1. Hf4Ru3Pd (Pmmm): r2SCAN V_zz(Pd) 2.87 ×10²¹ V/m², EFG asymmetry parameter η at the Pd site 0.39, magnitude of the Pd quadrupole coupling constant 45.9 MHz, frequency of the uppermost Pd NQR line 13.4 MHz
2. NbMnSn4 (P6_222, No. 180): r2SCAN V_zz(Nb) -4.82 ×10²¹ V/m², EFG asymmetry parameter η at the Nb site 0.63, magnitude of the Nb quadrupole coupling constant 37.3 MHz, frequency of the uppermost Nb NQR line 6.02 MHz, V_zz(Mn) -6.46 ×10²¹ V/m², EFG asymmetry parameter η at the Mn site 0.09